DFT results

C1 Hf3 Mo1 N3 (Amm2, no. 38) by MACE-MPA-0 (machine-learned potential) -> cell volume V (16 atoms) 184.1 Å³, volume per atom 11.51 Å³
In11 Ir1 Se36 Si12 (P321, no. 150) by HSE06+D3 -> unit cell volume 1399 Å³, number of atoms in the cell 60
Cr1 Mn3 Na1 O8 (P-1, no. 2) by PET-OMat-S (machine-learned potential) -> unit cell volume 171.8 Å³, number of atoms in the cell 13
WRh2Ni (Amm2) by PET-OMat-S (machine-learned potential) -> unit cell volume (Z = 4) 218.3 Å³
Cu1 Nb3 O8 (P-1, no. 2) by DFT-r2SCAN -> unit cell volume 331.2 Å³, number of atoms in the cell 24
LaCu2Pt3 (Cmmm) by MACE-MPA-0 (machine-learned potential) -> volume of the conventional unit cell (Z = 2) 212.6 Å³
cubic AlP by PET-OMat-S (machine-learned potential) -> unit cell volume (8 atoms) 167.1 Å³
Ge1 Li1 Rh1 Zr1 (F-43m, no. 216) by DFT-r2SCAN -> unit cell volume 240.9 Å³, number of formula units Z 4, volume per atom 15.06 Å³